The (001) surface of YCuS2 in Pnma (ending in Cu over half a plane of S and 2 Y) was studied in r²SCAN, where its outer atoms move out from slab middle (Cu) equals -0.36 Å.

A neutral lanthanum monovacancy in monoclinic lanthanum monosilicate (in the lanthanum-rich limit, 4e position at fractional coordinates 0.01, 0.12, 0.23) was studied in r²SCAN, where its formation energy equals 12.87 eV.

Within HSE06, a neutral antimony monovacancy in Mg₂Pt₅Sb in Pbam (32 atoms per supercell) is found to have a density of states within about 0.4 eV of the Fermi level of 0.217 states/eV per atom.

PtRe₂Se₂Te₄ in P6̄m2 was studied in r²SCAN, where its magnetic moment equals 0.20 μB per atom.

Within r²SCAN shifted to the HSE06 gap, Rb2KPaO4 in P2/m is found to have a refractive index at long wavelengths of 1.78, an electronic permittivity of 3.18, a refractive index at 589 nm of 1.82, a birefringence at long wavelengths of 0.114, a birefringence at 589 nm of 0.121 and a Abbe number of 36.

Within r²SCAN+rVV10, chromium difluoride dioxide (CrO₂F₂) in P2₁/c is found to have a vibrational free energy (50 K) of 74 meV/atom, a vibrational free energy (100 K) of 71 meV/atom, a vibrational free energy (200 K) of 60 meV/atom, a vibrational free energy (298 K) of 41 meV/atom, a vibrational free energy (600 K) of -50 meV/atom and a vibrational free energy (1000 K) of -226 meV/atom.

Zn₂WO₄ in C2/c was studied in r²SCAN+U, where its elongation of the equilibrium shape equals 2.06, its flatness of the equilibrium shape equals 1.44, its share of the equilibrium shape on its main form of face equals 38 %, its mean surface energy of the equilibrium shape equals 0.44 J/m², its formation energy of a 5 nm particle equals -1.658 eV per atom and its sphericity of the equilibrium shape equals 0.82.

Cu₂WTe₄ in P4̄2m was studied in r²SCAN+rVV10, where its formation energy equals -0.04 eV per atom.

HfZrMoTiO₈ in P222 (+0.8% [010] uniaxial strain) was studied in HSE06, where its largest spin moment on one atom equals 1.227 μB, its energy relative to the unstrained cell equals 0.616 meV/atom and its uniaxial stress, positive in tension equals 2.363 GPa.

Within r²SCAN, VRh₄Pt₄ in I4/mmm is found to have a mean Bader charge (V) of 1.40 e, a mean Bader charge (Rh) of -0.01 e and a mean Bader charge (Pt) of -0.34 e.

Within r²SCAN+U, CuSc2(P2O7)2 in P21/c is found to have a magnetisation of 0.040 T.

an α-Al(100)/orthorhombic RuAs₂(101) stack was studied in r²SCAN+rVV10 (remark: this method failed a lab check: work of separation), where its work of separation equals 2.38 J/m².

RhAuBi₂ in P3̄m1 was studied in r²SCAN, where its electrons per atom (filled shells, Rh 4d) equals 8.5, its band centre from the Fermi level (filled shells, Rh 4d) equals -2.21 eV, its electrons per atom (filled shells, Au 5d) equals 9.7, its band centre from the Fermi level (filled shells, Au 5d) equals -4.66 eV, its electrons per atom (filled shells, Bi 6s) equals 1.8 and its band centre from the Fermi level (filled shells, Bi 6s) equals -11.04 eV.

Within r²SCAN+rVV10 and r²SCAN, KLaSiS₄ in P2₁ is found to have an elastic constant (C11) of 59.3 GPa, an elastic constant (C12) of 13.3 GPa, an elastic constant (C13) of 16.3 GPa, an elastic constant (C22) of 51.1 GPa, an elastic constant (C23) of 10.1 GPa and an elastic constant (C33) of 40.9 GPa.

Ba₂YCu₅S₆ in C2/m (300 K) was studied in r²SCAN, where its lattice thermal conductivity within one 100 nm grain (a) equals 0.79 W/(m K), its lattice thermal conductivity within one 100 nm grain (b) equals 1.4 W/(m K) and its lattice thermal conductivity within one 100 nm grain (c) equals 0.84 W/(m K).

Within r²SCAN+U, Na₂MnTiF₈ in Cmmm is found to have an electron mass (along c) of 12 m_e.

Within r²SCAN+SOC, holes in orthorhombic BaF2 in Pnma (remark: The holes are so heavy that they may hop rather than move in bands, which the calculation assumes) is found to have a Seebeck coefficient at 900 K (doping 1e+18 per cm³) of 905 μV/K, a Seebeck coefficient at 900 K (doping 1e+19 per cm³) of 706 μV/K, a Seebeck coefficient at 900 K (doping 1e+20 per cm³) of 508 μV/K and a Seebeck coefficient at 900 K (doping 1e+21 per cm³) of 311 μV/K.

Within M06-SX, C₈H₁₀P₂ in P2₁/c (at p = 4 GPa) is found to have a computed smallest direct gap of 4.346 eV.

AgAuSe in P2₁ (300 K) was studied in r²SCAN+rVV10, where its median free path (heat carriers) equals 5.9 nm, its median speed (heat carriers) equals 1.1 km/s and its median lifetime (heat carriers) equals 5.4 ps.

Within r²SCAN+rVV10, P-3m1 La2O3(0001) on R-3m KErS2(0001) is found to have a work of separation of 0.326 J/m², a shortest distance across of 2.91 Å and an interface dipole of 1.18 eV.

Within r²SCAN, Y₆WO₁₂ in R3̄ is found to have an electrons per atom (filled shells, Y 4d) of 1.2, a band centre from the valence band top (filled shells, Y 4d) of -2.18 eV, an electrons per atom (filled shells, W 5d) of 3.0, a band centre from the valence band top (filled shells, W 5d) of -4.33 eV, an electrons per atom (filled shells, O 2p) of 4.9 and a band centre from the valence band top (filled shells, O 2p) of -1.77 eV.

C₁₀H₁₃NO₅ in P1̄ was studied in r²SCAN+rVV10, where its hole mass (at 6° from [1−10]) equals 2.8 m_e and its hole mass (at 6° from [110]) equals 9.8 m_e.

Ba2Mg12Al5 in R-3m was studied in r²SCAN, where its reflectance (450 nm) equals 76 %, its reflectance (550 nm) equals 77 %, its reflectance (633 nm) equals 75 % and its reflectance (650 nm) equals 75 %.

Within r²SCAN, Ba₃CaTc₂O₉ in P3̄m1 is found to have a nearest neighbours (Tc–O) of 1.90 Å, a nearest neighbours (Ca–O) of 2.25 Å and a nearest neighbours (Ba–O) of 2.88 Å.